With HSE03, we obtain for Pt2SiGe3 in P3m1 a unit cell volume (6 atoms) of 128.8 Å³ and a volume per atom of 21.46 Å³.
Calculations on K3Ta2BiO9 in P-3m1 with MACE-MPA-0 (machine-learned potential) yield a unit cell volume of 207.7 Å³ and a number of formula units Z of 1.
Calculations on KNaRu3As3 in P4mm with r2SCAN+rVV10 yield a unit cell volume (16 atoms) of 322.4 Å³ and a volume per atom of 20.15 Å³.
With PBEsol, we obtain for In2GeTe in I-42d a unit cell volume of 516.0 Å³ and a number of formula units Z of 4.
With PBEsol, we obtain for Ir7Pt in Fmm2 a unit cell volume of 456.4 Å³ and a number of formula units Z of 4.
Calculations on BaCd2ZnTe4 in I-4 with HSE06+D3 yield a unit cell volume (Z = 2) of 501.6 Å³.
With LDA, we obtain for Sr2Rh2GeSi in P4mm (remark: doubtful: it relaxed to a cell whose proportions differ from the given one's by over 8%) a unit cell volume of 133.6 Å³ and a number of atoms in the cell of 6.
With r2SCAN, we obtain for La2PtCuGe2 in P-6m2 a unit cell volume of 136.2 Å³ and a number of formula units Z of 1.
Calculations on SnCdO2 in Cm with rev-vdW-DF2 yield a unit cell volume (16 atoms) of 249.9 Å³ and a volume per atom of 15.62 Å³.
With r2SCAN, we obtain for Pt4Pb in I4/m a unit cell volume (10 atoms) of 168.3 Å³.
With r2SCAN, we obtain for NbRhSb in F-43m a unit cell volume (Z = 4) of 237.3 Å³ and a volume per atom of 19.77 Å³.
With r2SCAN, we obtain for GaB5N3P3 in Cm a unit cell volume of 237.3 Å³, a number of formula units Z of 2 and a volume per atom of 9.887 Å³.